HSE06+D3 run on ScTaS4 (space group P2/m, no. 10) finished: shortest distance from Ta to its first shell of neighbours = 2.411 Å, longest distance from Ta to its first shell of neighbours = 2.464 Å